First-principles data

Task: estimate the r2SCAN+U result for orthorhombic CsMgNpF₆ in Imma.
Answer: cesium electric field gradient (Vzz) 6.05 ×10²¹ V/m², cesium electric field gradient (EFG) asymmetry parameter 0.92, size of the Cs NMR quadrupolar coupling CQ 0.502 MHz, maximum cesium nuclear quadrupole resonance (NQR) frequency 0.098 MHz, magnesium electric field gradient (Vzz) 1.58 ×10²¹ V/m² and magnesium electric field gradient (EFG) asymmetry parameter 0.24

Q: What does DFT-r2SCAN give for Hf6ZnIn5 in Cmmm?
A: The zinc electric field gradient (Vzz) is -5.46 ×10²¹ V/m², the zinc electric field gradient (EFG) asymmetry parameter is 0.02, the size of the Zn NMR quadrupolar coupling CQ is 16.1 MHz and the maximum zinc nuclear quadrupole resonance (NQR) frequency is 4.84 MHz.

Q: What does r2SCAN+rVV10 give for tetragonal MgZnSn₂As₄ in I4̄?
A: The magnesium electric field gradient (Vzz) is -0.05 ×10²¹ V/m², the magnesium electric field gradient (EFG) asymmetry parameter is 0.00, the size of the Mg NMR quadrupolar coupling CQ is 0.243 MHz, the maximum magnesium nuclear quadrupole resonance (NQR) frequency is 0.073 MHz, the zinc electric field gradient (Vzz) is 0.45 ×10²¹ V/m² and the zinc electric field gradient (EFG) asymmetry parameter is 0.00.

Q: What does DFT-r2SCAN give for orthorhombic YbRhB₄ in Pbam?
A: The rhodium electric field gradient (Vzz) is 5.12 ×10²¹ V/m² and the rhodium electric field gradient (EFG) asymmetry parameter is 0.60.

Q: What does DFT-r2SCAN give for orthorhombic PdPt₂Cu in Imma?
A: The palladium electric field gradient (Vzz) is 0.93 ×10²¹ V/m², the size of the Pd NMR quadrupolar coupling CQ is 14.9 MHz, the maximum palladium nuclear quadrupole resonance (NQR) frequency is 4.16 MHz, the copper electric field gradient (Vzz) is -1.19 ×10²¹ V/m² and the copper electric field gradient (EFG) asymmetry parameter is 0.65.

Q: What does r2SCAN+rVV10 give for PdI2Br in Pmmn?
A: The bromine electric field gradient (Vzz) is -43.6 ×10²¹ V/m², the bromine electric field gradient (EFG) asymmetry parameter is 0.00, the size of the Br NMR quadrupolar coupling CQ is 326 MHz and the maximum bromine nuclear quadrupole resonance (NQR) frequency is 163 MHz.

Task: estimate the DFT-r2SCAN result for monoclinic Li₃Y₂NpSe₆ in C2/m.
Answer: yttrium electric field gradient (Vzz) 0.59 ×10²¹ V/m² and yttrium electric field gradient (EFG) asymmetry parameter 0.10

Q: What does r2SCAN+rVV10 give for K6AgBr5 in C2/m?
A: The silver electric field gradient (Vzz) is -0.067 ×10²¹ V/m² and the silver electric field gradient (EFG) asymmetry parameter is 0.06.

Task: estimate the r2SCAN+rVV10 result for monoclinic Ag₂HgGeSe₂S₂ in C2.
Answer: silver electric field gradient (Vzz) -8.23 ×10²¹ V/m², silver electric field gradient (EFG) asymmetry parameter 0.83, germanium electric field gradient (Vzz) -2.19 ×10²¹ V/m², germanium electric field gradient (EFG) asymmetry parameter 0.53, size of the Ge NMR quadrupolar coupling CQ 10.4 MHz and maximum germanium nuclear quadrupole resonance (NQR) frequency 1.69 MHz

Q: What does DFT-r2SCAN give for CuInZrSe2S in Cmcm?
A: The selenium electric field gradient (Vzz) is 7.54 ×10²¹ V/m², the selenium electric field gradient (EFG) asymmetry parameter is 0.37, the sulfur electric field gradient (Vzz) is -2.51 ×10²¹ V/m², the sulfur electric field gradient (EFG) asymmetry parameter is 0.90, the size of the S NMR quadrupolar coupling CQ is 4.22 MHz and the maximum sulfur nuclear quadrupole resonance (NQR) frequency is 2.38 MHz.

Task: estimate the DFT-r2SCAN result for monoclinic ZrTi₂Ni₂Pd₂As₄ in Pm.
Answer: zirconium electric field gradient (Vzz) -2.24 ×10²¹ V/m², zirconium electric field gradient (EFG) asymmetry parameter 0.10, size of the Zr NMR quadrupolar coupling CQ 9.55 MHz and maximum zirconium nuclear quadrupole resonance (NQR) frequency 2.86 MHz

Task: estimate the DFT-r2SCAN result for orthorhombic LaRh₃SnB in Cmcm.
Answer: lanthanum electric field gradient (Vzz) 6.52 ×10²¹ V/m², lanthanum electric field gradient (EFG) asymmetry parameter 0.02, size of the La NMR quadrupolar coupling CQ 32.5 MHz, maximum lanthanum nuclear quadrupole resonance (NQR) frequency 6.96 MHz, tin electric field gradient (Vzz) -17.2 ×10²¹ V/m² and tin electric field gradient (EFG) asymmetry parameter 0.08

Q: What does DFT-r2SCAN give for monoclinic YPd₂Au₈ in C2/m?
A: The yttrium electric field gradient (Vzz) is 1.24 ×10²¹ V/m², the yttrium electric field gradient (EFG) asymmetry parameter is 0.57, the palladium electric field gradient (Vzz) is 0.64 ×10²¹ V/m², the palladium electric field gradient (EFG) asymmetry parameter is 0.62, the size of the Pd NMR quadrupolar coupling CQ is 10.2 MHz and the maximum palladium nuclear quadrupole resonance (NQR) frequency is 2.86 MHz.

Q: What does r2SCAN+rVV10 give for orthorhombic CaAg₂SnSe₄ in I222?
A: The tin electric field gradient (Vzz) is -1.09 ×10²¹ V/m², the tin electric field gradient (EFG) asymmetry parameter is 0.06, the selenium electric field gradient (Vzz) is 26.3 ×10²¹ V/m² and the selenium electric field gradient (EFG) asymmetry parameter is 0.58.

Q: What does DFT-r2SCAN give for monoclinic Y₂Mn₂C₃ in C2/m?
A: The yttrium electric field gradient (Vzz) is 9.94 ×10²¹ V/m², the yttrium electric field gradient (EFG) asymmetry parameter is 0.17, the manganese electric field gradient (Vzz) is -4.10 ×10²¹ V/m², the manganese electric field gradient (EFG) asymmetry parameter is 0.10, the size of the Mn NMR quadrupolar coupling CQ is 32.7 MHz and the maximum manganese nuclear quadrupole resonance (NQR) frequency is 9.79 MHz.

Task: estimate the DFT-r2SCAN result for orthorhombic Ca₂CuHfSe₅ in Cmc2₁.
Answer: copper electric field gradient (Vzz) -2.61 ×10²¹ V/m², copper electric field gradient (EFG) asymmetry parameter 0.72, size of the Cu NMR quadrupolar coupling CQ 13.9 MHz, maximum copper nuclear quadrupole resonance (NQR) frequency 7.50 MHz, hafnium electric field gradient (Vzz) -8.24 ×10²¹ V/m² and hafnium electric field gradient (EFG) asymmetry parameter 0.09